DFT results

Sr3ZnTc2O9 (#164) / DFT (r2SCAN) / energy above hull 3 meV/atom / cohesive energy 5.34 eV/atom / density 5.99 g/cm³
K2GaAs2 (#14) / r²SCAN+rVV10 / energy above hull 0.0 meV/atom / cohesive energy 2.81 eV/atom / density 3.21 g/cm³
KTl2NbO4 (#31) / r²SCAN+rVV10 / energy above hull 93 meV/atom / cohesive energy 4.91 eV/atom / density 5.83 g/cm³ / formation energy with spin-orbit coupling -1.897 eV/atom
C24H30F8N2O6 (#2) / r²SCAN+rVV10 / energy above hull 324 meV/atom / cohesive energy 4.57 eV/atom / density 1.55 g/cm³
C8H15ClFNO4 (#2) / r²SCAN+rVV10 / energy above hull 192 meV/atom / cohesive energy 4.35 eV/atom / density 1.48 g/cm³
Tl2LaP2S7 (#12) / r²SCAN+rVV10 / energy above hull 0.0 meV/atom / cohesive energy 4.06 eV/atom / density 4.59 g/cm³ / formation energy with spin-orbit coupling -0.901 eV/atom
K5CuPoO2 (#123) / r²SCAN+rVV10 / energy above hull 0.0 meV/atom / cohesive energy 3.07 eV/atom / density 3.21 g/cm³ / formation energy with spin-orbit coupling -1.167 eV/atom
Na2AgMgBr5 (Cmc21) / r²SCAN+rVV10 / energy above hull 50 meV/atom / cohesive energy 3.05 eV/atom / density 4.02 g/cm³
AgAsF6 (#163) / DFT (r2SCAN) / energy above hull 0.0 meV/atom / cohesive energy 3.45 eV/atom / density 4.38 g/cm³
Na2SnO3 (#15) / DFT (r2SCAN) / energy above hull 0.0 meV/atom / cohesive energy 4.25 eV/atom / density 4.90 g/cm³ / formation energy with spin-orbit coupling -1.921 eV/atom; vs observed: Na2SnO3 (phase not stated): formation enthalpy = -276 kcal/mol (298 K)
CsTlCuCl6 (#5) / r²SCAN+rVV10 / energy above hull 51 meV/atom / cohesive energy 2.89 eV/atom / density 3.59 g/cm³ / formation energy with spin-orbit coupling -1.201 eV/atom
C5H8O7P2S2 (#15) / r²SCAN+rVV10 / energy above hull 113 meV/atom / cohesive energy 4.66 eV/atom / density 2.04 g/cm³
CrF5 (#62) / r²SCAN+U+rVV10 / energy above hull 15 meV/atom / density 3.03 g/cm³
La2CuGaS5 (#36) / DFT (r2SCAN) / energy above hull 49 meV/atom / cohesive energy 4.93 eV/atom / density 4.85 g/cm³
SrPb2CrF8 (P-1) / r²SCAN+U / energy above hull 62 meV/atom / density 6.03 g/cm³ / formation energy with spin-orbit coupling -2.940 eV/atom
Sr4BiTe2Br (#139) / r²SCAN+rVV10 / energy above hull 20 meV/atom / cohesive energy 3.93 eV/atom / density 5.05 g/cm³ / formation energy with spin-orbit coupling -1.820 eV/atom
Lu(OH)3 (#148) / DFT (r2SCAN) / energy above hull 0.0 meV/atom / cohesive energy 4.91 eV/atom / density 5.48 g/cm³
Nd2OsO5 (I4/m) / DFT (r2SCAN) (remark: 4f levels left out) / energy above hull 0.0 meV/atom / density 8.03 g/cm³ / net moment without 4f moments 0.00 μB per formula unit / formation energy with spin-orbit coupling -2.768 eV/atom
YbAmO4 (#166) / DFT (r2SCAN) (remark: Three compounds that might be among its lowest competing phases, Yb5Am5O19 (structure by analogy, space group P1, with 29 atoms in its primitive cell), Yb5Am5O19 (structure by analogy, space group Cm, with 29 atoms in its primitive cell) and Yb6Am3O17 (structure by analogy, space group C2, with 26 atoms in its primitive cell), went uncalculated, so the energy above the hull may be too low) / energy above hull 0.0 meV/atom
Rb3NiF7 (#127) / r²SCAN+U / energy above hull 4 meV/atom / density 4.05 g/cm³
Sr6Cr2RuO12 (P-1) / r²SCAN+U / energy above hull 6 meV/atom / density 5.49 g/cm³
Cs2CeCd3F12 (#166) / DFT (r2SCAN) / energy above hull 93 meV/atom / cohesive energy 4.03 eV/atom / density 4.20 g/cm³
CuFeBr2Cl2 (#1) / r²SCAN+U+rVV10 / energy above hull 92 meV/atom / density 3.77 g/cm³
Li3Fe3O8 (C2/m) / r²SCAN+U / energy above hull 101 meV/atom / density 3.84 g/cm³
Rb2ZnMnCl6 (#225) / r²SCAN+U+rVV10 / energy above hull 15 meV/atom / density 3.42 g/cm³
CaSn2F6 (#2) / r²SCAN+rVV10 / energy above hull 0.0 meV/atom / cohesive energy 4.67 eV/atom / density 4.52 g/cm³ / formation energy with spin-orbit coupling -3.058 eV/atom
AuS2O6F2 (#2) / r²SCAN+rVV10 / energy above hull 34 meV/atom / cohesive energy 3.86 eV/atom / density 4.22 g/cm³ / formation energy with spin-orbit coupling -1.239 eV/atom
elpasolite Cs2NaScBr6 (#225) / r²SCAN+rVV10 / energy above hull 0.0 meV/atom / cohesive energy 3.61 eV/atom / density 4.08 g/cm³
BaSrBiInO6 (#216) / DFT (r2SCAN) / energy above hull 46 meV/atom / cohesive energy 4.66 eV/atom / density 7.23 g/cm³ / formation energy with spin-orbit coupling -2.052 eV/atom
CaAg(SeO4)2 (#12) / DFT (r2SCAN) / energy above hull 34 meV/atom / cohesive energy 3.85 eV/atom / density 4.06 g/cm³
Ag2Sc2NpS6 (C2/m) / DFT (r2SCAN) / energy above hull 21 meV/atom / cohesive energy 4.79 eV/atom / density 5.00 g/cm³ / formation energy with spin-orbit coupling -1.528 eV/atom
La5C2Cl9 (P-1) / DFT (r2SCAN) / energy above hull 0.0 meV/atom / cohesive energy 5.21 eV/atom / density 4.31 g/cm³